First-principles data

| Crystal | Space group | Method | Result |
|---|---|---|---|
| full-Heusler AlFe2Nb | Fm-3m | LDA | conventional cell volume (16 atoms) 195.0 Å³ |
| V4MgO5 | R3m | r2SCAN+U | volume of the unit cell (hexagonal axes, 60 atoms) 595.8 Å³; volume per atom 9.930 Å³ |
| Zn2AgSrSi2 | P-3m1 | PBEsol | cell volume V (Z = 1) 112.4 Å³ |
| Sc8C3Se2 | C2/m | r²SCAN | cell volume 491.7 Å³; number of formula units Z 2 |
| Cd3ZnSb8 | P1 | HSE06 | volume of the unit cell 418.0 Å³; number of formula units Z 1; volume per atom 34.83 Å³ |
| ZnGeAs2 | R3m | r²SCAN | conventional cell volume (hexagonal axes) 273.3 Å³; number of atoms in the cell 12; volume per atom 22.78 Å³ |
| Si2O9P2 | P1 | r2SCAN+rVV10 | unit cell volume (26 atoms) 325.3 Å³ |
| ordered Hf0.5Zr0.5O2 | Cmmm | PBE+U | cell volume (12 atoms) 155.5 Å³ |
| ScGaAlN3 | I4mm | PBEsol | unit cell volume 117.2 Å³; number of formula units Z 2 |
| CuCsF4 | I4/mcm | r2SCAN+rVV10 | unit cell volume 445.7 Å³; number of formula units Z 4; volume per atom 18.57 Å³ |
| Bi3S4Cl | R3m | r²SCAN | volume of the conventional unit cell (hexagonal axes, Z = 3) 678.0 Å³ |
| K3Nb3O6(BO3)2 | P31m | r2SCAN+rVV10 | unit cell volume (Z = 1) 262.6 Å³; volume per atom 13.13 Å³ |
| Nb2IrCo5 | Amm2 | rMS-RPBEl | cell volume V 196.4 Å³; number of formula units Z 2 |
| layered perovskite TiLaNaO4 | - | PBEsol | cell volume (Z = 2) 182.7 Å³; volume per atom 13.05 Å³ |
| cubic perovskite SrCsCl3 | - | PBE0 | cell volume 184.5 Å³; number of formula units Z 1 |
| Sc6Sn2Si | P-62m | r²SCAN | unit cell volume 202.1 Å³; number of formula units Z 1 |